Computed values

Within DFT (r2SCAN), monoclinic CdZn$_2$S$_3$ (space group Cc) is found to have a theoretical Kane energy of the transition across the least direct gap of 9.89 eV. Tl2SeBr4 (space group I4/mmm) (gap: HSE06, wavelength: 589, thickness: 500) was studied in DFT (r2SCAN), where its theoretical Kane energy of the transition across the least direct gap equals 0.00 eV. Cd(OH)Cl (space group P63mc) (gap: G0W0, wavelength: 589, thickness: 500) was studied in r2SCAN+rVV10, where its theoretical Kane energy of the transition across the least direct gap equals 0.00 eV. Within DFT (r2SCAN), monoclinic SrGa$_2$O$_4$ (space group P2$_1$/c) (gap: HSE06, wavelength: 589, thickness: 500) is found to have a theoretical Kane energy of the transition across the least direct gap of 3.41 eV. tetragonal Nd$_2$EuS$_4$ (space group I-42d) was studied in DFT (r2SCAN) (remark: 4f levels left out), where its theoretical Kane energy of the transition across the least direct gap equals 0.00 eV. NaTaN2 (space group R-3m) (gap: HSE06, wavelength: 589, thickness: 500) was studied in DFT (r2SCAN), where its theoretical Kane energy of the transition across the least direct gap equals 3.93 eV. Within DFT (r2SCAN), tetragonal Ba$_4$HfTi$_3$O$_{12}$ (space group I4mm) is found to have a theoretical Kane energy of the transition across the least direct gap of 0.00 eV.